DFT results

| formula | space group | theory | remark | net moment [μB/formula unit] |
|---|---|---|---|---|
| Li3In17N18 | #8 | r²SCANh | - | 0.00 |
| CrTiN2 | #194 | PBE | another spin order may be lower | 2.04 |
| Fe4CoPt3 | P4/mmm | r2SCAN | - | 15.56 |
| Tl2Se3 | C2/c | r2SCAN | - | 0.00 |
| Ba2LaNbO6 | #14 | HSE06 | - | 0.00 |
| PbNi6O8 | #225 | r²SCAN+U | - | 0.00 |
| Cr3Ir | Pm-3n | PBE | in its own antiferromagnetic order | 0.00 |
| W2VTe4Se2 | #156 | rVV10 | another spin order may be lower | 1.01 |
| BaSiOS2 | #19 | r²SCAN+rVV10 | - | 0.00 |
| CuCrGeO4 | #180 | r2SCAN | another spin order may be lower | 3.00 |
| CoFe | #166 | PBEsol | - | 4.44 |
| TiVO4 | #119 | AM05 | - | 0.95 |